Computed values

| formula | symmetry | method | electrons part of heat capacity [J/(mol K)] |
|---|---|---|---|
| Ag3O | P-31m | r²SCAN | 0.4 |
| ScCr6Ge6 | Amm2 | r²SCAN | 4 |
| VTe2 | C2/m | r²SCAN+rVV10 | 0.9 |